## ordered Rb0.5Na0.5Mg0.25Zn0.75As [Fmm2]
HSE results
Zn–neighbour distance averaged over the 4 closest atoms: 2.622 Å